Computed values

crystal  symmetry  functional  valence spin splitting [meV]  conduction spin splitting [meV]
Be4Si2O7(OH)2  Cmc21  r2SCAN + spin-orbit coupling  1  0.00